Ca2Cd2SiGe in Imma by HISS+SOC => unit cell volume 566.3 Å³, number of formula units Z 4, volume per atom 23.60 Å³